* SrMg2Co4Si4 (I-42m), at 5 GPa: r2SCAN lattice parameter along the a axis 6.587 Å, c 7.500 Å, density 4.943 g/cm^3, mean distance to the closest neighbouring atom 2.346 Å, average nearest-neighbor distance at the 4-coordinate Co site 2.253 Å
* AgAlMg2Te4 (I-42m, no. 121), Si replacing Al (Si_Al): HSE06 (0/+) donor level above the valence band 1.77 eV, donor ionization energy (0/+) 0.90 eV, acceptor ionization energy (−/0) 1.92 eV, (−/0) acceptor level below the conduction band 0.76 eV
* a-Ga2Zr2O7 gate dielectric on Si: r2SCAN with hybrid band edges (remark: a learned potential made the glass; this method failed its lab check) conduction band offset (Ga2Zr2O7 relative to Si) 0.515 eV, valence band offset (hole barrier) 4.017 eV
* BaFMgP (P4/nmm, no. 129): rev-vdW-DF2 elastic stiffness constant C33 68.04 GPa, elastic stiffness constant C44 30.90 GPa, Poisson's ratio (Voigt–Reuss–Hill average) 0.248, longitudinal acoustic velocity (polycrystalline average) 4.787 km/s, shear sound speed (polycrystalline) 2.770 km/s, Debye temperature ΘD from the average sound velocity 326.2 K